Calculated properties

RuLa3Sr [Pm-3m]; r2SCAN; elastic shear modulus: 15.4 GPa; Young modulus: 40.6 GPa; lateral contraction ratio ν: 0.32; ρ: 5.38 g cm⁻³; modulus of hydrostatic compression: 36.7 GPa; Ranganathan–Ostoja-Starzewski anisotropy index: 0.00